First-principles data

Compound; Symmetry; Method; Result; expt.
HgCrNpO₆; C2/c; r2SCAN+U; "Cr atomic magnetic moment μ(Cr) 1.67 μB; Np atomic magnetic moment μ(Np) 1.06 μB"; -
Ni4IrPt4; I4/mmm; DFT-r2SCAN; "Ni atomic magnetic moment μ(Ni) 0.98 μB; Ir atomic magnetic moment μ(Ir) 1.04 μB; Pt atomic magnetic moment μ(Pt) 0.40 μB"; -
ThNi5; P6/mmm; DFT-r2SCAN; Th atomic magnetic moment μ(Th) -0.08 μB; -
Na₂CePaSe₄; P2/m; r2SCAN+rVV10; "Ce atomic magnetic moment μ(Ce) 1.12 μB; Pa atomic magnetic moment μ(Pa) 1.33 μB"; -
CeNb₆Cl₁₈; R-3; r2SCAN+U; "Ce atomic magnetic moment μ(Ce) 1.00 μB; Nb atomic magnetic moment μ(Nb) -0.08 μB"; -
Co₂MnGe; P4/mmm; DFT-r2SCAN; "Co atomic magnetic moment μ(Co) 1.05 μB; Mn atomic magnetic moment μ(Mn) 3.17 μB; Ge atomic magnetic moment μ(Ge) -0.06 μB"; "Co2MnGe (Fm-3m): ordered moment 0.75 μB (for Co, spin moment, neutron scattering); Co2MnGe (L21, Fm-3m): ordered moment 3.6 μB (for Mn)"
perovskite CrPuO₃; -; r2SCAN+U; Pu atomic magnetic moment μ(Pu) 4.42 μB; -
AgCuNiF6; P-1; r2SCAN+U; "Cu atomic magnetic moment μ(Cu) 0.78 μB; Ni atomic magnetic moment μ(Ni) 1.71 μB"; -
CoInTaS3; P21/m; DFT-r2SCAN; "Co atomic magnetic moment μ(Co) 1.41 μB; Ta atomic magnetic moment μ(Ta) -0.15 μB"; -
Eu₂MgReO₆; P2₁/c; DFT-r2SCAN; "Eu atomic magnetic moment μ(Eu) 6.42 μB; Re atomic magnetic moment μ(Re) 0.86 μB"; -
YCoP; I4₁md; DFT-r2SCAN; Co atomic magnetic moment μ(Co) 0.71 μB; -
Fe2OF3; Amm2; r2SCAN+U; O atomic magnetic moment μ(O) 0.27 μB; -
Fe₄Ir; I4/m; DFT-r2SCAN; "Fe atomic magnetic moment μ(Fe) 2.94 μB; Ir atomic magnetic moment μ(Ir) 0.78 μB"; -
Y₁₀CoAl₃; P6₃/mmc; DFT-r2SCAN; Co atomic magnetic moment μ(Co) -0.70 μB; -
Cs4Ce3PuSe8; R-3m; r2SCAN+rVV10; Pu atomic magnetic moment μ(Pu) 4.84 μB; -
VPd₁₄Ga; P4/mmm; DFT-r2SCAN; V atomic magnetic moment μ(V) 1.59 μB; -
Sr₂Ca; I4/mmm; DFT-r2SCAN; "Sr atomic magnetic moment μ(Sr) 0.07 μB; Ca atomic magnetic moment μ(Ca) 0.07 μB"; -
CuSbTeO₆; P-31c; DFT-r2SCAN; Cu atomic magnetic moment μ(Cu) 0.11 μB; -
Tl2MgCrF6; I4/mmm; r2SCAN+U; Cr atomic magnetic moment μ(Cr) 3.15 μB; -
EuAuIn₂; Cmcm; DFT-r2SCAN; Eu atomic magnetic moment μ(Eu) 6.85 μB; -
Ti3Fe; Immm; DFT-r2SCAN; Fe atomic magnetic moment μ(Fe) -1.20 μB; -
V5Co; Cmmm; DFT-r2SCAN; Co atomic magnetic moment μ(Co) 1.19 μB; -
NaUCl₆; C2/m; r2SCAN+rVV10; U atomic magnetic moment μ(U) 1.09 μB; -
Ag₂ZrF₇; C2/c; DFT-r2SCAN; Ag atomic magnetic moment μ(Ag) 0.32 μB; -